Computed values

HSE06+D3(BJ) run on trigonal Bi2Ca2Se5 [P-3m1, No. 164], Ca-site Lu, 1 out of 8 finished: substitutional energy = 0.71 eV
DFT-HSE06 run on tetragonal germanium disulfide [I-42d, No. 122], Ge-site Ti, 1 out of 10 finished: substitutional energy = -2.31 eV
TM run on tetragonal InMg2PtSr [I4mm, No. 107], In-site Hg, 1 out of 5 (remark: doubtful: it includes the strain energy of another functional's geometry) finished: substitutional energy = -0.22 eV
DFT-r2SCAN run on tetragonal LaPd6Y [P4/mmm, No. 123], Y-site Zr, 1 out of 4 (remark: doubtful) finished: substitutional energy = 0.07 eV
DFT (LDA) run on hexagonal InN2Zr3 [P63/mmc, No. 194], N-site S, 1 out of 12 (remark: doubtful: it includes the strain energy of another functional's geometry) finished: substitutional energy = 1.90 eV
DFT (LDA) run on orthorhombic tantalum pentoxide [Cmmm, No. 65], Ta-site Sb, 1 out of 8 (remark: doubtful: it includes the strain energy of another functional's geometry) finished: substitutional energy = 5.34 eV
DFT (LDA) run on triclinic Br2ClIn [P1, No. 1], Cl-site Se (site 2 of 2), 1 out of 8 (remark: doubtful: it includes the strain energy of another functional's geometry) finished: substitutional energy = 2.55 eV
MACE-MPA-0 (machine-learned potential) run on orthorhombic CuGa4Ni [Fmmm, No. 69], Ni-site Li, 1 out of 4 finished: substitutional energy = 0.84 eV
r²SCAN+D3(BJ)-ATM run on Rb2N3I [P4/mbm], Ge substituting for N (5-fold site), 1 in 12 finished: substitutional energy = 2.61 eV